Calculated properties

With r2SCAN, we obtain for a P(i) center in Co2AlSi2 in P-3m1 (remark: with one Al atom pushed out of its site) a volume that one added P atom takes up of 6.3 Å³.